With DFT-r2SCAN, we obtain for LiHg₃ in P6₃/mmc a reflectivity at 555 nm of 77 % and a difference in reflectivity between polarization directions at a wavelength of 555 nm of 3 points.